Simulation summary

At the r2SCAN level, Os4B4H [P-3m1] shows a total spin moment per formula unit of 0.00 μB.
At the SCAN level, AlTiO₃ [Pnma, No. 62] (remark: other calculations of this phase find no net moment) shows a total magnetic moment per formula unit of 1.0 μB.
At the r2SCAN+U level, KLiMn2Si4O12 [C2/m] shows a net moment per formula unit of 0.00 μB.
At the r2SCAN level, iron monoboride [Cmcm, No. 63] shows a total spin moment of 1.74 μB per formula unit.
According to r2SCAN+SOC, C15 Fe₂Zr has a magnetic moment of 3.38 μB per formula unit.
At the r2SCAN+U+rVV10 level, MoRb₂I₂Br₄ [C2/m, No. 12] shows a net magnetic moment of 0.00 μB per formula unit.
At the r2SCAN+rVV10 level, RbCsSe₃ [Cmc2₁, No. 36] shows a total spin moment of 0.00 μB per formula unit.
According to r2SCAN+rVV10, Pt5Te4 [P21/c] has a total spin moment of 0.00 μB/formula unit.
According to PBE, Pd₃Pt₃Fe₂ [P4̄m2, No. 115] (remark: another spin order may be lower) has a total spin moment per formula unit of 8.66 μB.
At the r2SCAN level, CoFe₃V [P2₁/m, No. 11] shows a magnetic moment per formula unit of 8.08 μB.
According to r2SCAN+U, Mo₇WO₂₄ [Cm, No. 8] has a total magnetic moment of 0.00 μB/formula unit.
According to PBEsol, Ga₃Cu₄Nb₆ [P2₁2₁2₁, No. 19] has a net moment of 0.00 μB/formula unit.